Calculated properties

- In4P3As [Amm2]: vdW-DF-cx unit-cell volume 430.1 Å³, number of formula units Z 2
- westerveldite (FeAs): GGA-PBEsol cell volume V (Z = 4) 105.6 Å³, volume per atom 13.19 Å³
- SnGeSc4Te8 [R3m]: GGA-PBEsol volume of the conventional unit cell (hexagonal axes, 42 atoms) 1343 Å³
- Zn2PH [P-6m2]: r2SCAN meta-GGA unit cell volume (Z = 1) 64.03 Å³